Within r²SCAN+U, magnesium vanadium oxide (Mg2V4O9) [C2/c] is found to have a net moment per formula unit of 0.00 μB.
CdI2-type titanium(IV) telluride was studied in BEEF-vdW, where its magnetic moment equals 0.00 μB/formula unit.
titanium iron boride (Ti4Fe2B) [Fd-3m] was studied in DFT-PBE (remark: another spin order may be lower), where its total spin moment per formula unit equals 1.2 μB.
Cd(OH)Br [P63mc] was studied in r²SCAN+rVV10, where its magnetic moment equals 0.00 μB/formula unit.
Within PBEsol+SOC, intermetallic Fe6Co [R-3m] is found to have a magnetic moment per formula unit of 15.68 μB.
Cd(SH)Cl [P63mc] was studied in r²SCAN+rVV10, where its magnetic moment equals 0.00 μB/formula unit.
TmN [Fm-3m] was studied in r²SCAN+D4 (remark: not the ground state), where its magnetic moment per formula unit equals 2.00 μB.
CePd2Sn4 [Cmcm] was studied in DFT (r2SCAN), where its total magnetic moment per formula unit equals 1.11 μB.
RbCuGeS3 [C2/c] was studied in DFT (r2SCAN), where its total magnetic moment equals 0.00 μB per formula unit.
lithium praseodymium titanium oxide (LiPrTiO4) [P4/nmm] was studied in DFT (r2SCAN) (remark: 4f moments left out), where its magnetic moment equals 0.00 μB/formula unit.
Within DFT (r2SCAN), intermetallic FeRu2Ir8 [Cm] (remark: not the ground state) is found to have a magnetic moment per formula unit of 3.13 μB.
intermetallic Dy3IrPt2Sn3 [P-62m] was studied in DFT (r2SCAN) (remark: 4f moments left out), where its magnetic moment equals 0.00 μB per formula unit.
barium titanium oxide (Ba2TiO3) [Immm] was studied in DFT (r2SCAN) (remark: the magnetic order is undecided), where its magnetic moment per formula unit equals 0.00 μB.
barium titanium hafnium oxide (BaTi2HfO6) [R32] was studied in DFT (r2SCAN) (remark: another spin order may be lower), where its total magnetic moment equals 1.92 μB/formula unit.
Within r²SCAN+rVV10, Ag4PbMg13In2Te20 [I-4] is found to have a net magnetic moment of 0.00 μB/formula unit.
Within r²SCAN+rVV10, Ag3IrCl8 [C222] is found to have a magnetic moment per formula unit of 0.00 μB.
Within DFT-PBEsol, thallium iridium chromium oxide (TlIrCrO6) [P312] (remark: doubtful) is found to have a magnetic moment of 0.09 μB/formula unit.
Within DFT (r2SCAN), hafnium tantalum carbide (HfTa13C7) [P3] is found to have a total spin moment per formula unit of 0.00 μB.
SrZn2P2 [P-3m1] was studied in r²SCANh, where its magnetic moment per formula unit equals 0.00 μB.
yttrium molybdenum nitride (YMo2N3) [I-4m2] was studied in DFT (r2SCAN) (remark: the magnetic order is undecided), where its net moment per formula unit equals 0.25 μB.
Within rev-vdW-DF2, intermetallic MnIr5 [P2/m] (remark: other calculations of this phase find no net moment) is found to have a total moment μ_tot of 1.78 μB per formula unit.
Lu(OH)Cl2 [P-1] was studied in r²SCAN+D4, where its magnetic moment equals 0.00 μB per formula unit.
Within r²SCAN+U, BaV4O9 [P2/c] is found to have a net moment m per formula unit of 0.00 μB.
Within DFT (r2SCAN), strontium tin nitride (SrSnN2) [R-3m] is found to have a net moment of 0.00 μB/formula unit.